Simulation summary

Task: estimate the DFT (r2SCAN) result for Os2SiB2 (Cmmm).
Answer: volume of the unit cell (Z = 2) 105.1 Å³

Task: estimate the HISS result for ScAgCuIn (F-43m).
Answer: volume of the conventional unit cell (Z = 4) 285.9 Å³